DFT results

At the PET-OMat-S (machine-learned potential) level, Ti3C2F (space group P-4m2) shows a unit cell volume (6 atoms) of 69.56 Å³ and a volume per atom of 11.59 Å³. According to AM05, pyrite-type NiSe2 (space group Pa-3) has a unit cell volume (Z = 4) of 197.3 Å³. According to DFT (PBEsol), VTiZrN4 (space group Cmc2_1) has a unit cell volume (Z = 4) of 275.4 Å³ and a volume per atom of 9.834 Å³. At the SevenNet-0 (machine-learned potential) level, CoMnCrSi (space group F-43m) shows a unit cell volume (16 atoms) of 180.4 Å³. According to r2SCAN meta-GGA, NpEuP2 (space group R-3m) has a unit cell volume (hexagonal axes) of 296.9 Å³ and a number of formula units Z of 3. At the r2SCAN meta-GGA level, U2MnC3 (space group Immm) shows a unit cell volume of 159.6 Å³, a number of formula units Z of 2 and a volume per atom of 13.30 Å³. According to r2SCAN meta-GGA, KGdSe2O8 (space group P-3m1) has a unit cell volume (12 atoms) of 212.4 Å³. At the r2SCAN meta-GGA level, Pb2SnSiO8 (space group Immm) shows a unit cell volume of 286.6 Å³ and a number of atoms in the cell of 24. At the r2SCAN meta-GGA level, Ga2CuMg8 (space group C2/m) shows a unit cell volume of 434.1 Å³, a number of atoms in the cell of 22 and a volume per atom of 19.73 Å³. At the HSE06 hybrid DFT level, infinite-layer CuCaO2 shows a unit cell volume of 46.87 Å³ and a number of formula units Z of 1. According to r²SCAN+U, CuCaSrO3 (space group C2/m) has a unit cell volume of 322.6 Å³ and a number of formula units Z of 4. At the DFT-LDA level, MnSe2 (manganese diselenide) (space group Pa-3) shows a unit cell volume (Z = 4) of 189.5 Å³.